Simulation summary

Within r²SCAN, Au2RhIn (P4/mmm) is found to have a density of 14.92 g/cm³, an energy above competing phases of 17 meV/atom, a cohesive energy of 3.91 eV/atom and a states at Fermi level of 0.23 per eV per atom. NpSn₂Cl₈ (C2/m, monoclinic) was studied in r2SCAN+rVV10, where its hole mass (at 26° from [101]) equals 1.1 m_e, its hole mass (along b) equals 2.5 m_e and its hole mass (at 9° from [10−1]) equals 12 m_e. Within r²SCAN, AgCr₂S₄ (Fd-3m, cubic) (T/K = 600) (remark: metallic, and in good metals electrons carry most of the heat; the lattice part leaves out scattering by electrons, so may be too high) is found to have a lattice thermal conductivity of 3.4 W/(m K), an isotopically pure lattice thermal conductivity of 3.4 W/(m K), a lattice thermal conductivity in 100 nm grains of 2.3 W/(m K), a lattice thermal diffusivity of 1.6 mm²/s, an isochoric heat capacity of 2.16 MJ/(m³ K) and a heat capacity weighted anharmonic linewidth percent of frequency of 2.3. Within r2SCAN+rVV10, a film of Ti(0001) on P(010) is found to have a shortest distance across of 2.29 Å and an interface dipole of 0.20 eV. Within r²SCAN, a Ca₄ScSn₃(321) slab (I4/mcm, tetragonal) is found to have a surface energy of 0.80 J/m2. Fr3NpF7 (Cm) was studied in r2SCAN+U, where its sizes of spin moments (with spin-orbit coupling, Np) equals 2.48 μB and its net spin moment (with spin-orbit coupling) equals 2.87 μB per formula unit. In experiments on unstrained As2O3 (claudetite), the refractive index is 1.92 (at 589 nm, anisotropic crystal). Within HSE06+BSE, diarsenic trioxide (As₂O₃) (R3m, rhombohedral) (uniaxial strain ∥ [1-100]: -1%) is found to have a refractive index at 589 nm with excitons of 2.021. Holes in the valence band of lanthanum pentaphosphide (LaP₅) (P2₁/m, monoclinic) was studied in HSE06 + SOC, where its Seebeck coefficient at 900 K (doping 1e+18 per cm³) equals 22 μV/K, its Seebeck coefficient at 900 K (doping 1e+19 per cm³) equals 355 μV/K, its Seebeck coefficient at 900 K (doping 1e+20 per cm³) equals 261 μV/K and its Seebeck coefficient at 900 K (doping 1e+21 per cm³) equals 88 μV/K.